{"compound": "cobalt(II) metavanadate", "space_group": "P1̄", "method": "PBEsol, on the structure from r2SCAN+U, of the electrons alone", "PBEsol refractive index": 2.759}